Task: estimate the r2SCAN result for CrB-type YSi (Cmcm).
Answer: shear modulus 70 GPa and Young's modulus 168 GPa

Q: What does r2SCAN give for Ge1 In1 O3 (C2/c)?
A: The shear modulus is 36.5 GPa, the Young's modulus is 97.4 GPa, the Poisson ratio is 0.33, the density is 5.66 g/cm³, the hydrostatic bulk modulus is 97.3 GPa and the universal anisotropy index is 0.73.

Q: What does r2SCAN give for C1 Mo1 N1 Ta1 (Imm2)?
A: The shear modulus is 265 GPa, the Young's modulus is 638 GPa, the Poisson ratio is 0.20, the density is 11.9 g/cm³, the hydrostatic bulk modulus is 358 GPa and the universal anisotropy index is 0.06.

Q: What does r2SCAN give for Ca2 La1 Rh1 (Cmcm)?
A: The shear modulus is 15.7 GPa, the Young's modulus is 39.6 GPa, the Poisson ratio is 0.26, the density is 4.18 g/cm³, the hydrostatic bulk modulus is 26.3 GPa and the universal anisotropy index is 0.29.

Task: estimate the r2SCAN result for Ba2 Ga3 Pd1 Zn4 (P4̄m2).
Answer: shear modulus 24.1 GPa, Young's modulus 63.1 GPa, Poisson ratio 0.31, density 6.52 g/cm³, hydrostatic bulk modulus 54.9 GPa and universal anisotropy index 0.72

Q: What does r2SCAN give for Ba1 O6 Pu1 Y1 (P3̄1c)?
A: The shear modulus is 30.3 GPa, the Young's modulus is 79.8 GPa, the Poisson ratio is 0.32, the density is 5.93 g/cm³, the hydrostatic bulk modulus is 61.4 GPa and the universal anisotropy index is 1.3.

Q: What does r2SCAN give for Au1 Pr1 Sn1 (P6₃mc)?
A: The shear modulus is 41.8 GPa, the Young's modulus is 107 GPa, the Poisson ratio is 0.28, the density is 9.92 g/cm³, the hydrostatic bulk modulus is 77.3 GPa and the universal anisotropy index is 0.35.

Task: estimate the r2SCAN result for VNi (P4/mmm).
Answer: shear modulus 92 GPa and Young's modulus 243 GPa